Calculated properties

We ran r²SCAN on orthorhombic Sc<sub>14</sub>ZrNb (Amm2) and found that its electrons per atom (filled shells, Sc 3d) is 1.8, its band centre from the Fermi level (filled shells, Sc 3d) is -0.90 eV, its electrons per atom (filled shells, Zr 4d) is 3.3, its band centre from the Fermi level (filled shells, Zr 4d) is -0.93 eV, its electrons per atom (filled shells, Nb 4d) is 4.7 and its band centre from the Fermi level (filled shells, Nb 4d) is -1.14 eV.

We ran r²SCAN+rVV10 on triclinic C<sub>20</sub>H<sub>24</sub>CuN<sub>18</sub>O<sub>8</sub> (P-1) and found that its electrons per atom (filled shells, N 2p) is 2.7, its band centre from the valence band top (filled shells, N 2p) is -5.12 eV, its electrons per atom (filled shells, H 1s) is 0.6 and its band centre from the valence band top (filled shells, H 1s) is -6.17 eV.